* Cs3Sc2Cl9 (P-3m1, No. 164): r2SCAN+rVV10 cell volume V (Z = 1) 405.9 Å³
* VRuRhGa (P4mm, No. 99): r²SCAN cell volume V 54.08 Å³, number of formula units Z 1